Computed values

cristobalite-type PON in I2₁2₁2₁, #24 was studied in r2SCAN meta-GGA, where its average volume per atom equals 12.4 Å^3/atom.
In3Al2Sb3As2 in Cm was studied in DFT (PBEsol), where its average volume per atom equals 29.5 Å^3/atom.